Simulation summary

| Compound | Space group | Theory | Result |
|---|---|---|---|
| orthorhombic CeAgBiS4 | Imma | r2SCAN+rVV10 | cell volume (28 atoms) 727.2 Å³ |
| tetragonal Rb2Na2SeTe | P4mm | r2SCAN | cell volume 205.0 Å³; number of atoms in the cell 6; volume per atom 34.17 Å³ |
| monoclinic Na2LiBO3 | P2_1/m | r2SCAN | cell volume 149.7 Å³; number of formula units Z 2 |
| tetragonal KTlH2Cl4 | I422 | MS1 | cell volume (Z = 2) 403.2 Å³ |
| In3AlSb2As2 | Pmm2 | MACE-MPA-0 (machine-learned potential) | cell volume 248.9 Å³; number of formula units Z 1 |
| orthorhombic Rb2CaO2 | Ibam | r2SCAN | cell volume 443.2 Å³; number of atoms in the cell 20; volume per atom 22.16 Å³ |
| cubic LaPtSb | F-43m | LDA | cell volume (Z = 4) 303.0 Å³ |
| orthorhombic PtNi3Si4 | Cmc2_1 | PBE | cell volume (32 atoms) 417.9 Å³ |
| trigonal Rb6OPo2 | P-3m1 | PET-MAD-S 1.6 (machine-learned potential) | cell volume 346.9 Å³; number of formula units Z 1 |
| orthorhombic Al2NAs | Pmma | r2SCAN+D3(BJ) | cell volume (Z = 2) 121.2 Å³; volume per atom 15.15 Å³ |
| NbW2AlN4 | P3m1 | PBEsol | cell volume (8 atoms) 92.88 Å³ |
| MgCdHg2Te4 | Pm | PBEsol+D3(BJ) | cell volume 260.4 Å³; number of formula units Z 1; volume per atom 32.55 Å³ |
| hexagonal MnCu4In | P6_3mc | PBEsol | cell volume 160.6 Å³; number of atoms in the cell 12; volume per atom 13.38 Å³ |
| Mg3GaV4P16O48 | P2 | r2SCAN+U | cell volume 884.2 Å³; number of formula units Z 1 |
| Ti4NiPt3Ge4 | P-43m | r2SCAN | cell volume 202.4 Å³; number of formula units Z 1 |
| Sr3Cu2Al2 | Pbcm | r2SCAN | cell volume 736.1 Å³; number of formula units Z 4; volume per atom 26.29 Å³ |
| trigonal Zr2O | P-3m1 | r2SCAN | cell volume (Z = 1) 48.28 Å³ |
| Ge6SiC | R3m | PET-OMAD-S (machine-learned potential) | cell volume (hexagonal axes, 24 atoms) 467.8 Å³ |
| tetragonal TaCo2Al | P4/mmm | PBEsol | cell volume 49.86 Å³; number of atoms in the cell 4 |
| LiTi2Fe6O13 | P1 | PBE+U | cell volume 255.0 Å³; number of formula units Z 1 |
| CuAu-ordered AlGaN2 | - | PBE | cell volume 44.78 Å³; number of formula units Z 1 |
| KSnF3 | R3c | rev-vdW-DF2 | cell volume (hexagonal axes) 581.1 Å³; number of atoms in the cell 30 |
| Rb2CeBr6 | Fm-3m | r2SCAN+rVV10 | cell volume (36 atoms) 1270 Å³; volume per atom 35.29 Å³ |
| AgIn2 | P-3m1 | PBEsol | cell volume 65.28 Å³; number of formula units Z 1; volume per atom 21.76 Å³ |